Computed values

[r2SCAN+rVV10] 1T-MoTe2: unit cell volume = 77.33 Å³, number of atoms in the cell = 3
[HSE06] Nb3Ti2Mo2 in R-3m: unit cell volume (hexagonal axes, 21 atoms) = 351.6 Å³, volume per atom = 16.74 Å³
[MACE-MPA-0 (machine-learned potential)] NbW2CrN2 in P4mm: unit cell volume (Z = 1) = 69.47 Å³
[PBEsol+SOC] intermetallic MgTaRh2 in P4/mmm, #123 (remark: doubtful: it relaxed to a cell whose proportions differ from the given one's by over 8%): unit cell volume (Z = 1) = 61.46 Å³
[GFN1-xTB (tight binding)] GeSi5N8 in I-4, #82: unit cell volume = 298.2 Å³, number of formula units Z = 2
[HSE06] cobalt boride (CoB) in Pnma, #62: unit cell volume (Z = 4) = 59.33 Å³
[optB88-vdW] AlGa2PSb2 in P3m1, #156: unit cell volume (6 atoms) = 161.4 Å³
[r2SCAN+D3(BJ)] Ga8Te3Se5 in Cm, #8: unit cell volume (32 atoms) = 855.7 Å³
[LAK] RbCsMgBrCl3 in I4mm: unit cell volume = 435.2 Å³, number of formula units Z = 2
[HSEsol] Nb4B2SnGe in P-6m2, #187: unit cell volume (8 atoms) = 121.4 Å³
[r2SCAN] BeZn3Se4 in P-4m2: unit cell volume (8 atoms) = 170.3 Å³
[PBEsol] Sc5Co4Ga in P4/mmm: unit cell volume (10 atoms) = 152.8 Å³, volume per atom = 15.28 Å³
[LDA] 3C-SiC in F-43m: unit cell volume = 80.59 Å³, number of atoms in the cell = 8
[r2SCAN] α-Ti3O5: unit cell volume (32 atoms) = 369.0 Å³
[r2SCAN] hafnium titanium carbide (Hf2Ti3C4) in C2/m, #12: unit cell volume = 220.7 Å³, number of atoms in the cell = 18
[r2SCAN] intermetallic Ru3Al5 in P-6m2, #187: unit cell volume (Z = 1) = 115.6 Å³, volume per atom = 14.45 Å³